{"formula": "monoclinic CaPbV2O8", "sg": "No. 12", "xc": "r²SCAN+U", "conventional cell volume (24 atoms) [Å³]": 354.5, "volume per atom [Å³]": 14.77}